Computed values

Formula, Space group, Method, Remark, Result
orthorhombic MgTa2O6 (magnesium ditantalate), "Imm2, orthorhombic", MACE-MPA-0 (machine-learned potential), -, cell volume 224.5 Å³; number of atoms in the cell 18
W4MoN5, P-6m2, HSE06, -, cell volume (10 atoms) 100.1 Å³; volume per atom 10.01 Å³
trigonal GaAlAs2, "P3m1, trigonal", PBEsol, -, cell volume 91.22 Å³; number of formula units Z 1; volume per atom 22.80 Å³
orthorhombic ScPtAl2, "Cmcm, orthorhombic", r2SCAN, -, cell volume (Z = 4) 276.6 Å³; volume per atom 17.29 Å³
orthorhombic ZrTi2N4, "Cmcm, orthorhombic", PBEsol, -, cell volume 284.8 Å³; number of atoms in the cell 28
trigonal BaZrN2O8, "P-3m1, trigonal", PBEsol, -, cell volume 159.7 Å³; number of atoms in the cell 12; volume per atom 13.31 Å³
orthorhombic Na3ScAs2, "Cmmm, orthorhombic", PET-MAD-S 1.6 (machine-learned potential), doubtful: it relaxed to a cell whose proportions differ from the given one's by over 8%, cell volume (Z = 2) 354.9 Å³
tetragonal Cs5AgCl4, "I4/mmm, tetragonal", PET-MAD-S 1.6 (machine-learned potential), -, cell volume 884.6 Å³; number of formula units Z 2; volume per atom 44.23 Å³